Computed values

- V7Au intermetallic (space group Pm-3), 197Au Mössbauer spectrum: r²SCAN quadrupole splitting (Au) 0.00 mm/s